Computed values

Formula; Space group; Theory; Result
monoclinic Rh₂PtSn₄; C2/m; r²SCAN; "main component V_zz of the EFG tensor at Rh 5.40 ×10²¹ V/m²; asymmetry parameter of the electric field gradient at Rh 0.28"
triclinic C₁₄H₂₆CdN₂O₁₂; P-1; r2SCAN+rVV10; "main component V_zz of the EFG tensor at N -7.36 ×10²¹ V/m²; asymmetry parameter of the electric field gradient at N 0.21; N NQCC (absolute value) 3.64 MHz; max. NQR freq. (N) 2.92 MHz; main component V_zz of the EFG tensor at Cd 7.48 ×10²¹ V/m²; asymmetry parameter of the electric field gradient at Cd 0.66"
monoclinic CsVP₂S₇; C2; r²SCAN; "main component V_zz of the EFG tensor at Cs 5.25 ×10²¹ V/m²; asymmetry parameter of the electric field gradient at Cs 0.55; Cs NQCC (absolute value) 0.436 MHz; max. NQR freq. (Cs) 0.090 MHz; main component V_zz of the EFG tensor at V -7.57 ×10²¹ V/m²; asymmetry parameter of the electric field gradient at V 0.21"
triclinic C₁₁H₂₄BrNO₂; P-1; r2SCAN+rVV10; "main component V_zz of the EFG tensor at N 0.68 ×10²¹ V/m²; asymmetry parameter of the electric field gradient at N 0.46; N NQCC (absolute value) 0.336 MHz; max. NQR freq. (N) 0.290 MHz; main component V_zz of the EFG tensor at Br 6.40 ×10²¹ V/m²; asymmetry parameter of the electric field gradient at Br 0.19"
monoclinic Cs₂Se₅; C2/m; r2SCAN+rVV10; "main component V_zz of the EFG tensor at Cs -5.76 ×10²¹ V/m²; asymmetry parameter of the electric field gradient at Cs 0.03; Cs NQCC (absolute value) 0.477 MHz; max. NQR freq. (Cs) 0.102 MHz"
triclinic C₁₆H₆CuN₈; P-1; r2SCAN+rVV10; "main component V_zz of the EFG tensor at Cu -3.41 ×10²¹ V/m²; asymmetry parameter of the electric field gradient at Cu 0.75; Cu NQCC (absolute value) 18.1 MHz; max. NQR freq. (Cu) 9.87 MHz"
Fr2RbYbCl6; Fm-3m; r2SCAN+rVV10; "main component V_zz of the EFG tensor at Fr -0.76 ×10²¹ V/m²; asymmetry parameter of the electric field gradient at Fr 0.00; main component V_zz of the EFG tensor at Rb 0.39 ×10²¹ V/m²; asymmetry parameter of the electric field gradient at Rb 0.00; Rb NQCC (absolute value) 1.25 MHz; max. NQR freq. (Rb) 0.624 MHz"
Ni3PdPt; C2/m; r²SCAN; "main component V_zz of the EFG tensor at Pd 1.10 ×10²¹ V/m²; asymmetry parameter of the electric field gradient at Pd 0.89; Pd NQCC (absolute value) 17.5 MHz; max. NQR freq. (Pd) 4.71 MHz"
tetragonal NbRu; -; r²SCAN; "main component V_zz of the EFG tensor at Nb -0.32 ×10²¹ V/m²; asymmetry parameter of the electric field gradient at Nb 0.00; Nb NQCC (absolute value) 2.44 MHz; max. NQR freq. (Nb) 0.407 MHz; main component V_zz of the EFG tensor at Ru -3.87 ×10²¹ V/m²; asymmetry parameter of the electric field gradient at Ru 0.00"
YSc4Se5; Immm; r²SCAN; "main component V_zz of the EFG tensor at Y -2.59 ×10²¹ V/m²; asymmetry parameter of the electric field gradient at Y 0.19"
Y3In3TiSe8; R-3m; r2SCAN+rVV10; "main component V_zz of the EFG tensor at Ti -1.29 ×10²¹ V/m²; asymmetry parameter of the electric field gradient at Ti 0.00; Ti NQCC (absolute value) 7.72 MHz; max. NQR freq. (Ti) 1.65 MHz"
monoclinic La₂PdSi; P2₁/m; r²SCAN; "main component V_zz of the EFG tensor at Pd 17.5 ×10²¹ V/m²; asymmetry parameter of the electric field gradient at Pd 0.34; Pd NQCC (absolute value) 279 MHz; max. NQR freq. (Pd) 81.9 MHz; main component V_zz of the EFG tensor at Si 1.30 ×10²¹ V/m²; asymmetry parameter of the electric field gradient at Si 0.65"
RbNpSe2; R-3m; r2SCAN+rVV10; "main component V_zz of the EFG tensor at Rb -4.49 ×10²¹ V/m²; asymmetry parameter of the electric field gradient at Rb 0.02; Rb NQCC (absolute value) 14.5 MHz; max. NQR freq. (Rb) 7.24 MHz; main component V_zz of the EFG tensor at Se -0.37 ×10²¹ V/m²; asymmetry parameter of the electric field gradient at Se 0.00"
orthorhombic InAlSe₃; Cmc2₁; r2SCAN+rVV10; "main component V_zz of the EFG tensor at In 4.09 ×10²¹ V/m²; asymmetry parameter of the electric field gradient at In 0.46; In NQCC (absolute value) 76.4 MHz; max. NQR freq. (In) 12.5 MHz; main component V_zz of the EFG tensor at Al 1.23 ×10²¹ V/m²; asymmetry parameter of the electric field gradient at Al 0.62"
PdPtAgZn; P4mm; r²SCAN; "main component V_zz of the EFG tensor at Zn -1.57 ×10²¹ V/m²; asymmetry parameter of the electric field gradient at Zn 0.00; Zn NQCC (absolute value) 4.63 MHz; max. NQR freq. (Zn) 1.39 MHz"
PdSb2O4; P4/ncc; r²SCAN; "main component V_zz of the EFG tensor at Sb -36.1 ×10²¹ V/m²; asymmetry parameter of the electric field gradient at Sb 0.47; Sb NQCC (absolute value) 474 MHz; max. NQR freq. (Sb) 137 MHz; main component V_zz of the EFG tensor at O -8.90 ×10²¹ V/m²; asymmetry parameter of the electric field gradient at O 0.23"
orthorhombic Ti₆C₄Bi; Cmcm; r²SCAN; "main component V_zz of the EFG tensor at Bi 29.2 ×10²¹ V/m²; asymmetry parameter of the electric field gradient at Bi 0.35; Bi NQCC (absolute value) 298 MHz; max. NQR freq. (Bi) 49.1 MHz"
ScNi2Zn; I4/mmm; r²SCAN; "main component V_zz of the EFG tensor at Sc -0.01 ×10²¹ V/m²; main component V_zz of the EFG tensor at Ni -0.06 ×10²¹ V/m²; asymmetry parameter of the electric field gradient at Ni 0.00; Ni NQCC (absolute value) 0.216 MHz; max. NQR freq. (Ni) 0.108 MHz; main component V_zz of the EFG tensor at Zn -0.14 ×10²¹ V/m²"
CaRu2PN; Cmcm; r²SCAN; "main component V_zz of the EFG tensor at Ca 0.89 ×10²¹ V/m²; asymmetry parameter of the electric field gradient at Ca 0.09; Ca NQCC (absolute value) 0.880 MHz; max. NQR freq. (Ca) 0.188 MHz; main component V_zz of the EFG tensor at Ru 6.26 ×10²¹ V/m²; asymmetry parameter of the electric field gradient at Ru 0.94"
C6H5NS4; P21/c; r2SCAN+rVV10; "main component V_zz of the EFG tensor at N -7.74 ×10²¹ V/m²; asymmetry parameter of the electric field gradient at N 0.10; N NQCC (absolute value) 3.83 MHz; max. NQR freq. (N) 2.97 MHz"
rhombohedral Mg₂GeBi; R3m; r2SCAN+rVV10; "main component V_zz of the EFG tensor at Ge 12.7 ×10²¹ V/m²; asymmetry parameter of the electric field gradient at Ge 0.00; Ge NQCC (absolute value) 60.2 MHz; max. NQR freq. (Ge) 10.0 MHz; main component V_zz of the EFG tensor at Bi 28.6 ×10²¹ V/m²; asymmetry parameter of the electric field gradient at Bi 0.00"
monoclinic Cs₃Ta₂AsS₁₁; P2₁/c; r2SCAN+rVV10; "main component V_zz of the EFG tensor at As -18.9 ×10²¹ V/m²; asymmetry parameter of the electric field gradient at As 0.48; As NQCC (absolute value) 142 MHz; max. NQR freq. (As) 73.9 MHz"
SrCaCu2; R3m; r2SCAN+rVV10; "main component V_zz of the EFG tensor at Sr -1.96 ×10²¹ V/m²; asymmetry parameter of the electric field gradient at Sr 0.00; Sr NQCC (absolute value) 14.4 MHz; max. NQR freq. (Sr) 2.40 MHz; main component V_zz of the EFG tensor at Ca 0.05 ×10²¹ V/m²; asymmetry parameter of the electric field gradient at Ca 0.00"
hexagonal Gd₃OsAl₃Ge₂; P-62m; r²SCAN; "main component V_zz of the EFG tensor at Gd 4.64 ×10²¹ V/m²; Gd NQCC (absolute value) 143 MHz; max. NQR freq. (Gd) 71.4 MHz; main component V_zz of the EFG tensor at Al -3.70 ×10²¹ V/m²; asymmetry parameter of the electric field gradient at Al 0.36"
C16H15NO4S; P-1; r2SCAN+rVV10; "main component V_zz of the EFG tensor at N -7.04 ×10²¹ V/m²; asymmetry parameter of the electric field gradient at N 0.43; N NQCC (absolute value) 3.48 MHz; max. NQR freq. (N) 2.99 MHz; main component V_zz of the EFG tensor at S -18.8 ×10²¹ V/m²; asymmetry parameter of the electric field gradient at S 0.29"
Y3RhPt2Zn2In; Amm2; r²SCAN; "main component V_zz of the EFG tensor at In -3.01 ×10²¹ V/m²; asymmetry parameter of the electric field gradient at In 0.32; In NQCC (absolute value) 56.1 MHz; max. NQR freq. (In) 9.28 MHz"
rhombohedral Cs₅AgSb₂; R-3m; r2SCAN+rVV10; "main component V_zz of the EFG tensor at Ag -20.6 ×10²¹ V/m²; asymmetry parameter of the electric field gradient at Ag 0.00; main component V_zz of the EFG tensor at Sb 7.95 ×10²¹ V/m²; asymmetry parameter of the electric field gradient at Sb 0.00; Sb NQCC (absolute value) 104 MHz; max. NQR freq. (Sb) 31.3 MHz"
cubic NbFe₂; Fd-3m; r²SCAN; "main component V_zz of the EFG tensor at Nb 0.00 ×10²¹ V/m²; main component V_zz of the EFG tensor at Fe -4.10 ×10²¹ V/m²; asymmetry parameter of the electric field gradient at Fe 0.00"
monoclinic C₁₄H₁₅BrN₂O₄; P2₁; r2SCAN+rVV10; "main component V_zz of the EFG tensor at Br 72.7 ×10²¹ V/m²; asymmetry parameter of the electric field gradient at Br 0.08; Br NQCC (absolute value) 543 MHz; max. NQR freq. (Br) 272 MHz"
monoclinic SrNi₃Ge₂; C2/m; r²SCAN; "main component V_zz of the EFG tensor at Sr -3.36 ×10²¹ V/m²; asymmetry parameter of the electric field gradient at Sr 0.25; Sr NQCC (absolute value) 24.8 MHz; max. NQR freq. (Sr) 4.11 MHz"
orthorhombic K₃GaSb₂; Ibam; r2SCAN+rVV10; "main component V_zz of the EFG tensor at Ga 0.80 ×10²¹ V/m²; asymmetry parameter of the electric field gradient at Ga 0.16; Ga NQCC (absolute value) 3.29 MHz; max. NQR freq. (Ga) 1.65 MHz; main component V_zz of the EFG tensor at Sb -24.2 ×10²¹ V/m²; asymmetry parameter of the electric field gradient at Sb 0.43"
CoNi2InB; P4/mmm; r²SCAN; "main component V_zz of the EFG tensor at B -0.07 ×10²¹ V/m²; asymmetry parameter of the electric field gradient at B 0.00; B NQCC (absolute value) 0.073 MHz; max. NQR freq. (B) 0.036 MHz"